Simulation summary

formula, symmetry, functional, spin-splitting energy ΔE (VB) [meV], α (VB spin splitting) [eV Å], magnitude of the conduction-band spin splitting [meV], conduction-band spin-splitting coefficient α [eV Å]
HgC4N2H4Cl2, #74, r2SCAN+SOC, 0.00, 0.00, 0.00, 0.00